SnHgAg2TeS3 (Cm); r²SCAN+rVV10; unit cell volume (Z = 2): 416.8 Å³; volume per atom: 26.05 Å³
GaBr2O6Cl (C2); r²SCAN; unit cell volume (Z = 2): 372.2 Å³
Ge2Si (C2/m); PET-OMAD-S (machine-learned potential); unit cell volume (Z = 4): 260.6 Å³
ZrHfSi2 (Pmmm); MACE-MPA-0 (machine-learned potential); unit cell volume: 72.42 Å³; number of formula units Z: 1; volume per atom: 18.10 Å³
CdZnFe2Ti8 (I4/mmm); r²SCAN; unit cell volume (24 atoms): 374.7 Å³
Ti3P (P42/n); r²SCAN; unit cell volume (32 atoms): 491.5 Å³
PdFeKO4 (P2/m); r²SCAN+U; unit cell volume (Z = 1): 99.68 Å³
Ge2Sc2Se5 (P-3m1); LDA; unit cell volume (9 atoms): 197.7 Å³